DFT results

osbornite (TiN); PBEsol; Allen–Dynes logarithmic average frequency: 36.2 meV; London penetration depth λL in the clean limit: 32 nm; ξ0 (clean limit): 71 nm; relative spread of the superconducting gap Δk across the Fermi surface: 41 %; λep⟨(ħω)²⟩: 1252 meV²